## Mn2B (I4/mcm), +3% uniaxial strain along [100]
WC results
average DOS within approximately ±0.2 eV of the Fermi level: 0.798 states/eV per atom

## tetragonal ZnCu2La3 (P4/mmm, tetragonal), (110) slab, thickness t = 5.1 Å
rev-vdW-DF2 results
remark: doubtful
average DOS within approximately ±0.2 eV of the Fermi level: 1.409 states/eV per atom

## tetragonal YSi2, +0.5% isotropic strain within the (001) plane
SCAN results
average DOS within approximately ±0.2 eV of the Fermi level: 0.421 states/eV per atom

## cubic PtYb (Pm-3m, cubic), +2.4% isotropic strain within the (111) plane
PBEsol results
average DOS within approximately ±0.2 eV of the Fermi level: 0.250 states/eV per atom
Fermi-surface average of vF: 3.005 10⁵ m/s
E_strained − E_unstrained: 11.92 meV per atom
average of the two in-plane principal stresses (tension taken as positive): 4.079 GPa

## tetragonal Pt4Ti3 (I4/mmm, tetragonal), ε_[100] = -0.8%, uniaxial
HSEsol results
average DOS within approximately ±0.2 eV of the Fermi level: 0.495 states/eV per atom
E_strained − E_unstrained: 0.350 meV per atom
applied uniaxial stress (σ > 0 for tension): -0.865 GPa

## tetragonal Zn4AuCuPt2La2 (P-4m2, tetragonal)
WC results
average DOS within approximately ±0.2 eV of the Fermi level: 0.557 states/eV per atom

## monoclinic SnZrSe4 (C2/m, monoclinic), constrained to the ZrTiSe4 lattice
LDA results
average DOS within approximately ±0.2 eV of the Fermi level: 0.249 states/eV per atom

## rhombohedral Nb4SiC5 (R3m, rhombohedral)
rev-vdW-DF2 results
average DOS within approximately ±0.2 eV of the Fermi level: 0.653 states/eV per atom

## cubic PdTa7 (Pm-3, cubic)
HSE06 results
average DOS within approximately ±0.2 eV of the Fermi level: 0.757 states/eV per atom

## alpha-Sn (Fd-3m), at 1 GPa
SCAN results
average DOS within approximately ±0.2 eV of the Fermi level: 0.070 states/eV per atom

## tetragonal NiMn4Ta5 (P4/mmm, tetragonal), +3% biaxial strain in (001), no Poisson relaxation
r2SCAN+SOC results
average DOS within approximately ±0.2 eV of the Fermi level: 0.609 states/eV per atom

## rock salt ZnS (Fm-3m, cubic), -1.6% isotropic strain within the (001) plane
r2SCAN results
average DOS within approximately ±0.2 eV of the Fermi level: 0.082 states/eV per atom
E_strained − E_unstrained: 4.554 meV per atom
average of the two in-plane principal stresses (tension taken as positive): -2.888 GPa

## Ni3Cu (Pmmn)
r2SCAN results
average DOS within approximately ±0.2 eV of the Fermi level: 0.937 states/eV per atom
spin polarization P close to the Fermi level: -68.29 %
isotropic shear modulus μ (Hill approximation): 79.27 GPa
isotropic Young's modulus in the Voigt–Reuss–Hill (VRH) scheme: 210.5 GPa
largest single-site spin moment (m_max): 0.719 μB
Hill-averaged Poisson ratio: 0.328

## Pt4Rh, (110)-cut slab, approximately 9 Å thick, {210} in cubic notation
PBEsol results
average DOS within approximately ±0.2 eV of the Fermi level: 1.731 states/eV per atom

## tetragonal Al3Ir2Rh (P4/mmm, tetragonal)
M06-SX results
average DOS within approximately ±0.2 eV of the Fermi level: 0.111 states/eV per atom

## cubic PtCo4Mo (F-43m, cubic), +2% isotropic strain within the (001) plane
LDA results
average DOS within approximately ±0.2 eV of the Fermi level: 1.527 states/eV per atom
spin polarization P close to the Fermi level: -55.16 %
largest single-site spin moment (m_max): 0.650 μB

## monoclinic RhTa (P21/m, monoclinic)
BEEF-vdW results
average DOS within approximately ±0.2 eV of the Fermi level: 0.714 states/eV per atom
Fermi-surface average of vF: 4.470 10⁵ m/s
isotropic shear modulus μ (Hill approximation): 75.72 GPa
isotropic Young's modulus in the Voigt–Reuss–Hill (VRH) scheme: 204.2 GPa
Hill-averaged Poisson ratio: 0.348
polycrystalline P-wave velocity: 4.728 km/s

## TaRu3Co2 (P-6m2)
LDA results
average DOS within approximately ±0.2 eV of the Fermi level: 1.250 states/eV per atom
spin polarization P close to the Fermi level: 11.28 %
largest single-site spin moment (m_max): 0.979 μB

## rhombohedral Co3MoSi4 (R3, rhombohedral)
MS-PBEl results
average DOS within approximately ±0.2 eV of the Fermi level: 0.674 states/eV per atom

## trigonal Ge3S4Te2 (P-3m1, trigonal), constrained to the Hf3S4Te2 lattice
LDA (VWN) results
average DOS within approximately ±0.2 eV of the Fermi level: 0.677 states/eV per atom

## orthorhombic AlAu2Ca (Pnma, orthorhombic), (100) slab, thickness t = 3.7 Å
vdW-DF2 results
remark: doubtful
average DOS within approximately ±0.2 eV of the Fermi level: 0.545 states/eV per atom

## monoclinic Ta2FeTeS5 (Cm, monoclinic)
HSE06 results
average DOS within approximately ±0.2 eV of the Fermi level: 0.074 states/eV per atom
spin polarization P close to the Fermi level: 30.06 %
largest single-site spin moment (m_max): 2.642 μB

## Zr2CN (Pmma)
r2SCAN+SOC results
average DOS within approximately ±0.2 eV of the Fermi level: 0.368 states/eV per atom

## AuAsS (Cm)
optB88-vdW results
remark: doubtful
average DOS within approximately ±0.2 eV of the Fermi level: 0.440 states/eV per atom